Calculated properties

- SnAs3Te6 (P2_1/m, #11): r2SCAN+rVV10 C44 15.2 GPa, C55 10.5 GPa, C66 18.1 GPa, C35 3.7 GPa
- La5YGa6 (Cmmm, #65): r2SCAN C44 45.6 GPa, C55 46.3 GPa, C66 17.1 GPa
- Ta4BS5 (C2/m): r2SCAN C11 175 GPa, C12 30.6 GPa, C13 26.6 GPa, C22 263 GPa, C23 65.2 GPa, C33 182 GPa
- TaNb6Pt (Amm2, #38): r2SCAN C44 51.6 GPa, C55 61.5 GPa, C66 87.5 GPa
- Ac3NpP2N8 (P-3m1, #164): r2SCAN C11 213 GPa, C12 139 GPa, C13 82.7 GPa, C33 344 GPa, C44 38.5 GPa, C14 23.8 GPa
- Mg2SnSiP4 (I-4, #82): r2SCAN C11 106 GPa, C12 51.1 GPa, C13 57.7 GPa, C33 88.0 GPa, C44 47.6 GPa, C66 40.6 GPa
- RbErP2O7 (P2_1/c, #14): r2SCAN C44 17.3 GPa, C55 18.5 GPa, C66 53.1 GPa, C15 7.8 GPa, C25 6.2 GPa, C35 -4.5 GPa
- TaNb5Pt2 (P-4m2, #115): r2SCAN C11 406 GPa, C12 130 GPa, C13 123 GPa, C33 414 GPa, C44 67.8 GPa, C66 70.4 GPa
- Zr2AuZn (I4/mmm): r2SCAN C11 143 GPa, C12 82.2 GPa, C13 109 GPa, C33 181 GPa, C44 73.0 GPa, C66 8.1 GPa
- Zr2Ti2Zn (C2/c): r2SCAN C11 146 GPa, C12 83.6 GPa, C13 78.0 GPa, C22 132 GPa, C23 53.0 GPa, C33 163 GPa
- La2YSc (C2/m): r2SCAN C11 65.9 GPa, C12 7.5 GPa, C13 19.1 GPa, C22 69.7 GPa, C23 25.2 GPa, C33 58.0 GPa
- CoTaTe2 (P2_1/c, #14): r2SCAN+rVV10 C44 41.5 GPa, C55 34.6 GPa, C66 10.4 GPa, C15 -12.1 GPa, C25 -6.4 GPa, C35 -37.5 GPa
- La14ZnIn (P4/mmm, #123): r2SCAN C11 54.4 GPa, C12 3.2 GPa, C13 20.8 GPa, C33 47.4 GPa, C44 23.6 GPa, C66 12.0 GPa
- ZnMnInS4 (Imma, #74): r2SCAN C11 126 GPa, C12 41.4 GPa, C13 64.8 GPa, C22 137 GPa, C23 66.5 GPa, C33 110 GPa
- Eu5Rh2 (C2/c, #15): r2SCAN C44 21.0 GPa, C55 20.2 GPa, C66 12.5 GPa, C15 0.4 GPa, C25 -2.1 GPa, C35 -1.0 GPa
- Co2Al (Cmmm, #65): r2SCAN C11 360 GPa, C12 60.8 GPa, C13 138 GPa, C22 357 GPa, C23 139 GPa, C33 279 GPa
- Au(O2)F (C222_1, #20): r2SCAN+rVV10 C44 28.3 GPa, C55 24.7 GPa, C66 6.8 GPa
- Hg3BeS4 (I-42m, #121): r2SCAN C11 86.5 GPa, C12 57.5 GPa, C13 57.5 GPa, C33 83.8 GPa, C44 28.9 GPa, C66 33.5 GPa
- ZrCuZn (P-62m): r2SCAN C11 201 GPa, C12 76.8 GPa, C13 112 GPa, C33 166 GPa, C44 85.6 GPa
- Co5Ni (C2/m): r2SCAN C11 343 GPa, C12 179 GPa, C13 102 GPa, C22 284 GPa, C23 177 GPa, C33 336 GPa
- EuNi2Ge2 (I4/mmm, #139): r2SCAN C11 178 GPa, C12 45.7 GPa, C13 70.6 GPa, C33 132 GPa, C44 49.5 GPa, C66 30.2 GPa
- K3Ba2US6 (C2/m, #12): r2SCAN+rVV10 C46 4.3 GPa
- Ac2(CN2)S2 (C2/m, #12): r2SCAN C44 32.2 GPa, C55 42.9 GPa, C66 18.5 GPa, C15 -10.7 GPa, C25 -0.1 GPa, C35 3.0 GPa
- C12H12CoS (C2, #5): r2SCAN+rVV10 C11 18.7 GPa, C12 9.6 GPa, C13 9.9 GPa, C22 16.3 GPa, C23 8.0 GPa, C33 23.5 GPa